## hexagonal BaAg2Al (space group P6_3/mmc)
r2SCAN results
ε″ (interband, 0.5 eV): 30
ε″ (interband, 0.75 eV): 27
ε″ (interband, 1 eV): 21
ε″ (interband, 1.25 eV): 14
ε″ (interband, 1.5 eV): 11
ε″ (interband, 2 eV): 8.8